Simulation summary

1. WZn2CoO6 in R3: PBE+U unit cell volume (hexagonal axes, Z = 3) 335.4 Å³